Crystal	Symmetry	Theory	Remark	M$_{tot}$ [μB per formula unit]
TiSi$_2$O$_6$	Fdd2	HSE06	-	0.00
Sc$_3$NiSi$_3$	C2/m	r²SCAN	-	0.00
CrSbF$_6$	R-3	r²SCAN	another spin order may be lower	3.00
Co$_6$PtNi	P-6m2	r²SCAN	-	11.88
EuPt$_2$C$_2$	Fddd	PBE+U	another spin order may be lower	6.9
Cr3S4-type FeTi$_2$S$_4$	-	r²SCAN	-	0.00
BaC$_{18}$H	P-6	r²SCAN	-	0.00
Tl$_3$WO$_3$F$_3$	R-3	r2SCAN+rVV10	-	0.00
HfW$_3$N$_4$	Pm-3m	r²SCAN	-	0.00
Pb3TaF11	Cmcm	r2SCAN+rVV10	-	0.00
LaGdH$_2$Cl$_4$	P-6m2	r2SCAN+rVV10	-	0.00
Th$_2$SbN$_2$	I4/mmm	r2SCAN+rVV10	-	0.00